Calculated properties

Q: What does r²SCAN+rVV10 give for antifluorite Be2C?
A: The cell volume (12 atoms) is 80.52 Å³.